DFT results

formula  space group  functional  result
CaCuGeO4·H2O  P21/c, No. 14  r2SCAN+U  energy above hull 0.0 meV/atom; density 3.86 g/cm³
Cu5FeO8  F-43m, No. 216  r2SCAN+U  energy above hull 84 meV/atom; density 5.90 g/cm³
C8H9F2N3O4  P21, No. 4  r2SCAN+rVV10  energy above hull 304 meV/atom; cohesive energy 4.73 eV/atom; density 1.83 g/cm³
C6H12O6  P21, No. 4  r2SCAN+rVV10  energy above hull 192 meV/atom; cohesive energy 4.42 eV/atom; density 1.69 g/cm³